Calculated properties

formula & space group & theory & real part ε$_1$ of the complex permittivity for 633 nm light & ε$_2$ at 633 nm \\
\hline
ScCoNi2C & P4/mmm & r2SCAN & 5.4 & 15 \\
ZrAgGa & P$\bar{6}$2m & r2SCAN & 2.8 & 23 \\
Rh$_4$Cu$_{15}$Au & P4/mmm & r2SCAN & -9.4 & 20 \\
Pd2Pt3Ge2 & C2/m & r2SCAN & -2.3 & 16 \\